HSEsol+SOC gives Bi2 In4 Sr1 (C2/m, no. 12) a unit-cell volume of 399.6 Å³ and a number of atoms in the cell of 14.
GGA-PBEsol predicts that Ge1 In2 Mg1 O6 (P-6m2, no. 187) has a volume of the conventional unit cell (Z = 1) of 118.5 Å³ and a volume per atom of 11.85 Å³.
r²SCAN gives Cd3 Te7 Zn4 (Cm, no. 8) a volume of the conventional unit cell of 875.4 Å³ and a number of atoms in the cell of 28.
PET-OMAD-S (machine-learned potential) gives Pt4AgPdSi2 (Cm) a volume of the unit cell (Z = 2) of 236.2 Å³.
r²SCAN predicts that K4Mn7As6 (C2) has a volume of the unit cell (Z = 2) of 802.4 Å³ and a volume per atom of 23.60 Å³.
r²SCAN gives Ge1 Nb1 Y1 (P4/nmm, no. 129) a cell volume of 127.6 Å³, a number of formula units Z of 2 and a volume per atom of 21.26 Å³.
r²SCAN gives Al2PAs (Ima2) a unit cell volume of 693.8 Å³ and a number of atoms in the cell of 32.
MACE-MPA-0 (machine-learned potential) predicts that rhombohedral perovskite cesium tribromogermanate has a unit cell volume (hexagonal axes) of 583.1 Å³, a number of atoms in the cell of 15 and a volume per atom of 38.88 Å³.